Ta2VB6 (R-3m) by GGA-PBE -> volume of the conventional unit cell (hexagonal axes) 238.6 Å³, number of formula units Z 3, volume per atom 8.837 Å³
L11 NiCu by MEAM (force field) -> volume of the conventional unit cell (hexagonal axes) 68.07 Å³, number of atoms in the cell 6, volume per atom 11.34 Å³
CoMgCr4O8 (F-43m) by rigid-ion Morse (force field) (remark: not the ground state) -> volume of the conventional unit cell 590.3 Å³, number of atoms in the cell 56, volume per atom 10.54 Å³
Ca9In4N (I4/m) by r²SCAN -> volume of the conventional unit cell (Z = 2) 832.2 Å³
TaWSi2 (R-3m) by GGA-PBEsol -> volume of the conventional unit cell (hexagonal axes, 12 atoms) 192.3 Å³, volume per atom 16.02 Å³
B2 MnPd (Pm-3m) by LDA (remark: not the ground state) -> volume of the conventional unit cell (2 atoms) 27.75 Å³
In3YSb2Se6 (Cm) by LDA -> volume of the conventional unit cell (Z = 2) 637.0 Å³
Ba6MgCu (I4/mmm) by r²SCAN -> volume of the conventional unit cell (Z = 2) 808.6 Å³
AgTlSnCl5F (P1) by r²SCAN -> volume of the conventional unit cell (9 atoms) 246.6 Å³, volume per atom 27.40 Å³
WTiSi2 (Pmn21) by GGA-PBEsol -> volume of the conventional unit cell (Z = 2) 113.9 Å³, volume per atom 14.24 Å³
KNaSb2S4 (P2/c) by r2SCAN+rVV10 -> volume of the conventional unit cell 418.1 Å³, number of formula units Z 2, volume per atom 26.13 Å³
TiTaC (P3m1) by SevenNet-l3i5 (machine-learned potential) -> volume of the conventional unit cell (3 atoms) 41.10 Å³, volume per atom 13.70 Å³